Q: What does HSE give for magnesium aluminium oxide (#156)?
A: The computed bandgap is 6.49 eV.

Task: estimate the r²SCAN result for FeRu3Al4 (#139).
Answer: computed bandgap 0.00 eV

Task: estimate the HSE result for C12H9Ag3As2N2O12 (#2).
Answer: computed bandgap 2.18 eV

Task: estimate the GGA-PBEsol result for Pd6CoSi7 (P4/mmm) (on the lattice of Ni6CoSi7).
Answer: computed bandgap 0.00 eV

Task: estimate the HSE result for ZnGa3 (#139).
Answer: computed bandgap 0.00 eV

Q: What does r2SCANh give for Ca4BiTe2Br (#67)?
A: The computed bandgap is 1.15 eV.

Task: estimate the r²SCAN result for CaBi2UO8 (#65).
Answer: computed bandgap 0.00 eV

Task: estimate the HSE result for C32H36Cl2N4O4Ru (#2).
Answer: computed bandgap 1.93 eV

Q: What does HSE give for Sr3AlO4F (#140)?
A: The computed bandgap is 5.90 eV.

Q: What does r²SCAN give for BaZnSbF (#129)?
A: The computed bandgap is 0.00 eV.

Q: What does optB88-vdW give for Mn2CoMoO6 (R3) (remark: doubtful)?
A: The computed bandgap is 0.00 eV.

Task: estimate the r²SCAN result for Ir2MgGa (#225).
Answer: computed bandgap 0.00 eV

Task: estimate the r²SCAN result for Mg3TaRh4 (#166).
Answer: computed bandgap 0.00 eV

Task: estimate the r²SCAN result for RhGa12Al6 (#2).
Answer: computed bandgap 0.00 eV

Task: estimate the HSE result for dolomite-type BaTi(BO3)2 (R-3).
Answer: computed bandgap 4.24 eV

Task: estimate the HSE result for CaLaSbTe (#160).
Answer: computed bandgap 0.81 eV